Computed values

Crystal & Space group & Method & Result \\
\hline
Ba2GaGe3 & Fmmm & r²SCAN & Ge 4s PDOS per atom integrated over occupied states 1.4; centre of gravity of the occupied Ge 4s states with respect to the Fermi energy -8.77 eV; Ge 4p PDOS per atom integrated over occupied states 3.2; centre of gravity of the occupied Ge 4p states with respect to the Fermi energy -2.92 eV \\
CeIrAl & Pnma & r²SCAN & Ce 5d PDOS per atom integrated over occupied states 2.5; centre of gravity of the occupied Ce 5d states with respect to the Fermi energy -2.79 eV; Ce 4f PDOS per atom integrated over occupied states 1.1; centre of gravity of the occupied Ce 4f states with respect to the Fermi energy -0.90 eV; Ir 5d PDOS per atom integrated over occupied states 8.0; centre of gravity of the occupied Ir 5d states with respect to the Fermi energy -2.94 eV \\
orthorhombic CsPbPO$_4$ & No. 62 & r²SCAN & P 3p PDOS per atom integrated over occupied states 1.0; barycentre of the filled part of the P 3p band referenced to the valence band edge E$_v$ -4.61 eV; O 2p PDOS per atom integrated over occupied states 5.0; barycentre of the filled part of the O 2p band referenced to the valence band edge E$_v$ -2.40 eV \\
C4H8N2OS & P21/c & r²SCAN+rVV10 & C 2p PDOS per atom integrated over occupied states 2.6; barycentre of the filled part of the C 2p band referenced to the valence band edge E$_v$ -5.30 eV; H 1s PDOS per atom integrated over occupied states 0.6; barycentre of the filled part of the H 1s band referenced to the valence band edge E$_v$ -6.09 eV; O 2p PDOS per atom integrated over occupied states 4.6; barycentre of the filled part of the O 2p band referenced to the valence band edge E$_v$ -3.97 eV \\
triclinic C$_{16}$H$_{38}$I$_2$N$_4$O$_2$ & No. 2 & r²SCAN+rVV10 & N 2p PDOS per atom integrated over occupied states 3.6; barycentre of the filled part of the N 2p band referenced to the valence band edge E$_v$ -5.81 eV; I 5p PDOS per atom integrated over occupied states 5.7; barycentre of the filled part of the I 5p band referenced to the valence band edge E$_v$ -0.42 eV \\
monoclinic LaAu$_2$In$_3$ & No. 12 & r²SCAN & In 5s PDOS per atom integrated over occupied states 1.2; centre of gravity of the occupied In 5s states with respect to the Fermi energy -5.53 eV; In 5p PDOS per atom integrated over occupied states 2.1; centre of gravity of the occupied In 5p states with respect to the Fermi energy -3.11 eV \\
orthorhombic ZnScInTe$_3$ & No. 63 & r²SCAN+rVV10 & In 5p PDOS per atom integrated over occupied states 1.1; Te 5s PDOS per atom integrated over occupied states 1.8; barycentre of the filled part of the Te 5s band referenced to the valence band edge E$_v$ -11.34 eV; Te 5p PDOS per atom integrated over occupied states 4.7; barycentre of the filled part of the Te 5p band referenced to the valence band edge E$_v$ -2.75 eV \\
orthorhombic C$_5$H$_4$N$_4$S & No. 72 & r²SCAN+rVV10 & S 3p PDOS per atom integrated over occupied states 4.4; barycentre of the filled part of the S 3p band referenced to the valence band edge E$_v$ -1.25 eV \\